Calculated properties

## Cu6MgO8 [#225]
PBEsol+DMFT at 600 K, paramagnetic results
DMFT mass renormalization: 2.74
DMFT Sommerfeld coefficient per mole of formula units: 43.1 mJ/(mol K²)
maximum root-mean-square z component of the instantaneous local moment in DMFT: 0.87 μ_B
largest dynamically screened local magnetic moment along a single axis in the paramagnetic phase (DMFT): 0.36 μ_B
energy gap from paramagnetic DMFT: 0.0 eV